Simulation summary

formula  space group  system  method  clean-limit coherence length (r2SCAN, with any SOC correction) [nm]  λ × mean-squared phonon energy from r2SCAN (SOC correction included, if any) [meV²]
Ba1 Ir1 Si3  I4mm  spin-orbit: if heavy  Eliashberg theory (on r2SCAN's linear response, with PBEsol's spin-orbit correction)  352  296